Calculated properties

Q: What does r²SCAN+rVV10 give for CrAsSe4 (C2/m)?
A: The total magnetic moment is 2.27 μB per formula unit.